First-principles data

Within r²SCAN+SOC, Mn2 S1 Se3 [#164] is found to have a S orbital magnetic moment (spin quantization axis along c) of 0.003 μ_B and an orbital contribution to the S magnetic moment with spins oriented along the a axis of 0.002 μ_B. Within HSE06, Fe1 Li4 O6 Pd1 [#5] is found to have a maximum absolute local magnetic moment on Fe (atomic-sphere integration) of 3.37 μ_B and a maximum absolute local magnetic moment on O (atomic-sphere integration) of 0.11 μ_B. Ti5Ge3N [P63/mcm] was studied in r2SCAN, where its Tc using a Morel–Anderson pseudopotential μ* of 0.10 equals 0.66 K and its Tc using a Morel–Anderson pseudopotential μ* of 0.16 equals 0.00 K. KAlSnS4 [I-4] was studied in r²SCAN+rVV10, where its K 3p orbital occupancy per atom equals 6.0, its occupied K 3p band centre relative to the VBM equals -11.76 eV, its Al 3p orbital occupancy per atom equals 1.6, its Sn 5s orbital occupancy per atom equals 1.2, its occupied Sn 5s band centre relative to the VBM equals -7.53 eV and its Sn 5p orbital occupancy per atom equals 1.9. Within r²SCAN+SOC, BaLaAuSe2S [Cmcm] is found to have a Seebeck coefficient at zero doping and T = 900 K of -228 uV/K. S1 Te1 W1 [#160] (-1% biaxial strain in the (0001) plane) was studied in optB88-vdW, where its volume per atom equals 22 Å³ per atom. Within r2SCAN, Ca4AgSnN2 [Amm2] is found to have a G-modulus of 30.2 GPa, a modulus of elasticity of 75.9 GPa, a Poisson's coefficient ν of 0.26, a density ρ of 4.05 g/cm^3, a bulk modulus of 51.5 GPa and a universal elastic anisotropy (AU) of 0.35. CaNiRhP2 [I-4m2] was studied in r2SCAN (remark: metallic, and in good metals electrons carry most of the heat), where its bulk/shear modulus ratio equals 2.06, its speed of longitudinal sound waves equals 6.13 km/s, its vt equals 3.33 km/s, its average acoustic velocity equals 3.71 km/s, its characteristic Debye temperature Θ equals 449 K and its κ_min equals 1.2 W/(m K). Within r²SCAN+rVV10, Au3 O6 Tl1 [#12] is found to have a hole conductivity effective mass (directional harmonic mean) of 1.253 m_e. Within r²SCAN+SOC, Co1 Fe6 Pt1 [#166] is found to have a Co orbital magnetic moment (spin quantization axis along c) of 0.069 μ_B, a Pt orbital magnetic moment (spin quantization axis along c) of 0.118 μ_B and an orbital contribution to the Co magnetic moment with spins oriented along the a axis of 0.070 μ_B. Li1 O2 Rb5 Se1 [#123] was studied in r²SCAN+rVV10, where its nearest-neighbour Li–O distance equals 1.76 angstrom, its nearest-neighbour Rb–O distance equals 2.77 angstrom and its nearest-neighbour Rb–Se distance equals 3.58 angstrom. An Al-on-Ga antisite defect (Al(Ga)) in Al1 As8 Ga7 [#216] (site 24g at 0.0 0.25 0.25, in the growth that favours it most) was studied in r²SCAN with HSE06 band edges, where its defect formation energy at mid-gap equals 0.02 eV. Within r2SCAN, Ba2 Se5 V2 [#12] is found to have a density ρ of 4.90 g/cm^3, an E_hull (compound itself excluded from the hull) of 131 meV atom⁻¹ and an E_coh per atom of 4.38 eV per atom. Within r²SCAN with HSE06 band edges, a Se-on-Ga antisite defect (Se(Ga)) in Ga2 Ge1 Se1 [#122] (in the growth that favours it most) is found to have a formation energy E_f of the defect with charge +3 for a Fermi level at the top of the valence band of 3.37 eV, a formation energy E_f of the defect with charge +2 for a Fermi level at the top of the valence band of 2.87 eV, a formation energy E_f of the defect with charge +1 for a Fermi level at the top of the valence band of 2.55 eV, a formation energy E_f of the defect with charge 0 for a Fermi level at the top of the valence band of 2.73 eV and a formation energy E_f of the defect with charge -1 for a Fermi level at the top of the valence band of 3.25 eV. R-3m Sr2NBr(0001) on Cmcm InVO4(010) was studied in r²SCAN+rVV10 with HSE06 band edges, where its band offset VBM(film) − VBM(substrate) equals 3.62 eV and its band offset CBM(film) − CBM(substrate) equals 1.85 eV. a Bi1 N1 Sr2 Zn1(100) slab [#11] (N termination above 2 Sr) was studied in r²SCAN+rVV10, where its change in distance of the outermost N atoms from the slab midplane on relaxation equals -0.11 angstrom. Within r²SCAN+rVV10, Si1 Sn1 Te3 [#162] is found to have a density ρ of 5.59 g/cm^3, an E_hull (compound itself excluded from the hull) of -25 meV atom⁻¹, an E_coh per atom of 3.35 eV per atom and a DOS at the Fermi level of 0.40 per eV per atom. Within r²SCAN+rVV10, a film of Co (0001) on MgB2 (10−11) is found to have an interfacial distance of 1.63 angstrom. BaMgS2 [Pnma] was studied in r²SCAN+rVV10, where its density ρ equals 3.78 g/cm^3, its E_hull (compound itself excluded from the hull) equals 25 meV atom⁻¹ and its E_coh per atom equals 4.60 eV per atom. Be1 S2 Zn1 [#26] was studied in r2SCAN, where its E above hull equals 26 meV atom⁻¹, its E_coh per atom equals 3.87 eV per atom and its density ρ equals 3.41 g/cm^3. Ba2 Mg1 O6 U1 [#225] was studied in r2SCAN, where its energy separation between the two lowest conduction bands equals 0.83 eV, its effective mass (holes) equals 4.8 m_e, its mdh* equals 20 m_e, its effective density of states for holes at T = 300 K equals 2.2e+21 per cm³ and its energy separation ΔE to the next valence band equals 0.00 eV. Within r2SCAN, a film of YB12 on Si (110) is found to have an areal energy density of the interface of 1.25 J m-2. Pt1 Si1 Ti1 [#216] (at 8 GPa) was studied in PBEsol (remark: without LO-TO splitting), where its highest-frequency Γ mode without LO–TO splitting equals 319 cm^-1. Within r2SCAN, Ag3 Au4 In1 [#139] is found to have a CIE 1976 lightness of 90, a color coordinate a* of 0.00, a CIELAB b* (+ yellow, − blue) of 13 and a C* of 13. CB electrons in B1 Ga3 N4 [#8] was studied in r²SCAN+SOC, where its peak τ-scaled power factor σS²/τ at 300 K equals 2.1 ×10¹⁰ W/(m K² s), its peak τ-scaled power factor σS²/τ at 600 K equals 5.8 ×10¹⁰ W/(m K² s) and its peak τ-scaled power factor σS²/τ at 900 K equals 10 ×10¹⁰ W/(m K² s). Within r2SCAN, Hf1 O12 P3 Ta1 [#161] is found to have an energy separation ΔE to the next valence band of 0.00 eV. Within r2SCAN, Nb5 Si6 V5 [#6] is found to have a Nb 4d orbital occupancy per atom of 4.4, an occupied Nb 4d band center relative to the Fermi level of -2.52 eV, a V 3d orbital occupancy per atom of 4.0, an occupied V 3d band center relative to the Fermi level of -1.99 eV, a Si 3p orbital occupancy per atom of 2.9 and an occupied Si 3p band center relative to the Fermi level of -3.77 eV. Ga migration by the interstitial mechanism in GeO2 [P3121] (α-quartz, charge +1) was studied in r2SCAN (remark: The lowest form's or the saddle's largest moves, in the smaller cell and then in HSE06, add up to over 0.8 Å, so HSE06's value is less sure), where its energy barrier for migration along [0 0 1] equals 1.12 eV and its upper limit on E_mig for 3D diffusion equals 2.26 eV. Cs6Rb2AuTl6In5 [R-3c] was studied in r²SCAN+rVV10, where its magnetic moment equals 0.0 μB per atom. Within r²SCAN+U, F3 O1 W1 [#19] is found to have a F_vib(50 K) of 61 meV atom⁻¹, a F_vib(100 K) of 58 meV atom⁻¹, a F_vib(200 K) of 47 meV atom⁻¹, a F_vib(298 K) of 27 meV atom⁻¹, a F_vib(600 K) of -71 meV atom⁻¹ and a F_vib(1000 K) of -257 meV atom⁻¹. Br1 Cs3 H8 S3 Se2 [#8] was studied in HSE06, where its calculated band gap equals 4.2 eV. Within r2SCAN, a Bi4 Sc5 Se1(10-17) slab [#166] is found to have a surface energy of 0.6 J m-2.